Crystal; Space group; Functional; Remark; Result
In3AlN4; Cm, monoclinic; DFT-PBEsol; -; "unit cell volume 225.9 Å³; number of formula units Z 2"
Zn2STe; P-4m2, tetragonal; Stillinger-Weber (force field); -; "unit cell volume 96.92 Å³; number of formula units Z 1"
Cu3Au-type Pt3Pb; -; DFT-PBE; -; "unit cell volume 70.44 Å³; number of atoms in the cell 4"
Ge2Te3S; C2, monoclinic; DFT-PBEsol; -; "unit cell volume 355.5 Å³; number of formula units Z 2; volume per atom 29.62 Å³"
Ge6S5; C2/m, monoclinic; PET-OMat-S (machine-learned potential); -; "unit cell volume 452.1 Å³; number of atoms in the cell 22"
InGeTe3; R-3, rhombohedral; DFT-PBEsol; -; "unit cell volume (hexagonal axes) 927.6 Å³; number of atoms in the cell 30"
Cd2HgS2Se; P1, triclinic; PET-OMat-S+D3(BJ) (machine-learned potential); -; "unit cell volume 276.0 Å³; number of formula units Z 2"
YNi3Zn2; Cmmm, orthorhombic; DFT-r2SCAN; -; unit cell volume (12 atoms) 172.0 Å³
Re3P2S3; P-62m; DFT-PBE; -; "unit cell volume (Z = 1) 121.1 Å³; volume per atom 15.14 Å³"
HfPdAuAl; F-43m, cubic; MACE-MPA-0 (machine-learned potential); -; unit cell volume (16 atoms) 276.5 Å³
ordered GeZr0.5Ti0.5O3; I4mm, tetragonal; DFT-PBE; doubtful: it relaxed to a cell whose proportions differ from the given one's by over 8%; "unit cell volume 283.3 Å³; number of atoms in the cell 20; volume per atom 14.17 Å³"
K2Ni3O4; Fddd, orthorhombic; r2SCAN+rVV10; -; "unit cell volume 990.0 Å³; number of formula units Z 8"
Sc4Pt7Ge6; Im-3m, cubic; DFT-r2SCAN; -; "unit cell volume 567.8 Å³; number of formula units Z 2; volume per atom 16.70 Å³"
TaW3Mo16N10; Imm2, orthorhombic; DFT-r2SCAN; -; unit cell volume (Z = 2) 723.0 Å³
Al3Hf2C2N3; Imm2, orthorhombic; DFT-PBE; -; "unit cell volume 209.2 Å³; number of atoms in the cell 20; volume per atom 10.46 Å³"
Zr2VMo2Ir; Cmcm, orthorhombic; DFT-r2SCAN; -; unit cell volume (Z = 4) 415.8 Å³
Ti2PdCoSi4; Pm, monoclinic; MACE-MPA-0 (machine-learned potential); -; "unit cell volume 116.7 Å³; number of atoms in the cell 8; volume per atom 14.59 Å³"
caesium tetrachlorozincate (Cs2ZnCl4); I4/mmm, tetragonal; DFT-HSE06; -; "unit cell volume (14 atoms) 446.3 Å³; volume per atom 31.88 Å³"
Cd5S3Te2; Imm2; PET-OMat-S (machine-learned potential); -; "unit cell volume 596.4 Å³; number of formula units Z 2"
Sc11Nb3O24; P1; r2SCAN+rVV10; -; "unit cell volume 428.3 Å³; number of atoms in the cell 38; volume per atom 11.27 Å³"
Y2OCl4; P21/m, monoclinic; r2SCAN+rVV10; -; unit cell volume (Z = 2) 295.4 Å³
CaCuGe2O6; C2/c, monoclinic; r2SCAN+U+rVV10; -; unit cell volume (40 atoms) 470.4 Å³
Mg2ZrCu4Ge; P4/mmm; rVV10; -; "unit cell volume 128.4 Å³; number of formula units Z 1"
AgNiP; P4/nmm, tetragonal; optB86b-vdW; -; unit cell volume (6 atoms) 85.59 Å³
Rb4RhO4; I4/m, tetragonal; DFT-r2SCAN; -; "unit cell volume 376.0 Å³; number of atoms in the cell 18; volume per atom 20.89 Å³"
rock-salt caesium fluoride; Fm-3m, cubic; DFT (LDA); -; "unit cell volume 195.3 Å³; number of formula units Z 4"
Zn2ZrTiO6; R3, rhombohedral; DFT-PBE; -; "unit cell volume (hexagonal axes) 340.7 Å³; number of formula units Z 3"
La2TeI2; P-3m1; DFT-PBE; -; "unit cell volume (5 atoms) 212.3 Å³; volume per atom 42.47 Å³"
HfTiN2; P-6m2, hexagonal; PET-MAD-S 1.6 (machine-learned potential); -; "unit cell volume 42.07 Å³; number of formula units Z 1"
Pd3TeS3Se2; P3m1; rVV10; -; "unit cell volume (Z = 1) 181.9 Å³; volume per atom 20.21 Å³"
manganese orthoarsenate (Mn3(AsO4)2); I-4, tetragonal; r2SCAN+U; -; "unit cell volume 964.9 Å³; number of formula units Z 6"
HfTaCN; P3m1, trigonal; PET-MAD-S 1.6 (machine-learned potential); -; unit cell volume (4 atoms) 45.38 Å³